PET-OMAD-S (machine-learned potential) predicts that SrMgAg5 (No. 119) (+0.75% uniaxial strain along [001]) has a lowest q = 0 optical phonon frequency ν_opt (minus sign if imaginary) of 62.77 cm⁻¹.
PBEsol gives Cu2GeS2Se (Imm2) a lowest q = 0 optical phonon frequency ν_opt (minus sign if imaginary) of 67.54 cm⁻¹.
r2SCAN gives In3Al2P2Sb3 (No. 160) a lowest q = 0 optical phonon frequency ν_opt (minus sign if imaginary) of 28.02 cm⁻¹.
rVV10 gives 1T-niobium ditelluride (+2.25% uniaxial strain along [11-20]) a lowest q = 0 optical phonon frequency ν_opt (minus sign if imaginary) of 103.0 cm⁻¹.
LC-ωPBE gives Ca2BiIO6 (No. 146) a lowest q = 0 optical phonon frequency ν_opt (minus sign if imaginary) of 96.69 cm⁻¹.
HSE06 predicts that MnPd2In (Fm-3m) (+0.75% biaxial strain in the (001) plane) has a lowest q = 0 optical phonon frequency ν_opt (minus sign if imaginary) of 104.2 cm⁻¹.
PBEsol predicts that CuBiHfS4 (No. 74) has a lowest q = 0 optical phonon frequency ν_opt (minus sign if imaginary) of 38.37 cm⁻¹.
r2SCAN gives zirconium monotelluride (No. 187) (+0.75% uniaxial strain along [11-20]) a lowest q = 0 optical phonon frequency ν_opt (minus sign if imaginary) of 197.2 cm⁻¹.